Calculations on NaCuAsO4 [P21/c] with r2SCAN meta-GGA yield a m* of holes at 6° from the a-axis of 16 m0.
Calculations on U$_3$Pt$_4$ [R$\bar{3}$, No. 148] with r2SCAN meta-GGA yield an elastic tensor component C$_{15}$ of 1.6 GPa.
Calculations on a film of tetragonal SrMoO$_4$(112) on monoclinic YNbO$_4$(010) with r2SCAN+rVV10 yield a W$_{sep}$ of 0.908 J/m2, a minimum atom–atom distance between film and substrate of 2.28 Å and an interface dipole barrier of -0.453 eV.
Calculations on In$_3$Sn$_5$ [Pmmm, No. 47] with DFT-LDA yield a formation energy per atom of 0.01 eV per atom.